DFT results

Calculations on Pt2Al3 in P-3m1 (at 10 GPa) with PBE yield a calculated band gap of 0.00 eV.

Calculations on cubic Ca3 N1 Sb1 in Pm$\bar{3}$m with HSE06 yield a calculated band gap of 1.09 eV.

Calculations on tetragonal sodium ferrite in I$\bar{4}$2d with HSE06 yield a calculated band gap of 4.59 eV.

Measurements on MgCl2 (R-3m) find a band gap of 9.2 eV. With r2SCAN+rVV10, we obtain for alpha-magnesium dichloride a calculated band gap of 6.35 eV.

Calculations on orthorhombic Be2 F2 O4 S1 in Fdd2 with HSE06 yield a calculated band gap of 9.11 eV.

Experimentally, LiF (Fm-3m) has a band gap of 13.6 eV (direct, at zone centre). With HSE06, we obtain for wurtzite lithium fluoride a calculated band gap of 10.02 eV.

Calculations on zinc-blende GeC in F-43m with LDA yield a calculated band gap of 1.64 eV.

With HSE06, we obtain for SrBeP4O12 in C2 a calculated band gap of 7.00 eV.

Calculations on monoclinic Ho1 O6 Sr2 Ta1 in P2$_1$/c with HSE06 (remark: 4f levels left out) yield a calculated band gap of 5.51 eV.

Calculations on tetragonal Cd1 O2 Zn1 in I4$_1$/amd with r2SCAN yield a calculated band gap of 0.45 eV.

With r2SCAN+D3, we obtain for monoclinic MgBr$_2$·2H$_2$O in C2/m a calculated band gap of 5.22 eV.

With HSE06, we obtain for tetragonal As2 Li2 Si1 in I$\bar{4}$2d a calculated band gap of 1.91 eV.

With PBEsol, we obtain for cubic Ge1 Hf1 Ni1 in F$\bar{4}$3m a calculated band gap of 0.59 eV.

Calculations on LiCH3O3 in Pna21 (-1% biaxial strain in the (001) plane) with HSE06@PBE yield a calculated band gap of 7.21 eV.

With LDA, we obtain for Be4Te3Se in P-43m a calculated band gap of 2.92 eV.

With r2SCAN, we obtain for SrPtP2 in Cmcm a calculated band gap of 0.00 eV.

With r2SCAN, we obtain for K2MgC4 in Pn-3m a calculated band gap of 4.48 eV.

With PBE, we obtain for monoclinic C1 Si4 Sn1 in Cm (-1.5% equibiaxial strain in (010)) a calculated band gap of 0.00 eV.

With HSE06, we obtain for monoclinic B2 Bi1 O6 Sb1 in Pc a calculated band gap of 4.83 eV.

With PBEsol, we obtain for LiCuAsCl in Pmmn a calculated band gap of 0.00 eV.

Calculations on rhombohedral Bi1 F6 Ir1 in R$\bar{3}$ with HSE06 yield a calculated band gap of 3.23 eV.

Measurements on bulk KHg2 (Imma) find a band gap of 0 eV (a metal, no gap). With PBE, we obtain for the (110) surface of KHg2 in Imma (9.0 Å film) a calculated band gap of 0.00 eV.

As measured, unstrained CeO2 (Fm-3m) has a band gap of 3.2 eV (bulk). With HSE06, we obtain for ceria (CeO2) in Fm-3m (-2% uniaxial strain along [111]) a calculated band gap of 3.61 eV.

Calculations on the (11$\bar{2}$0) face of hexagonal C1 Ca1 F1 K1 O3 in P$\bar{6}$m2 (10.3 Å thick layer) with LDA yield a calculated band gap of 4.10 eV.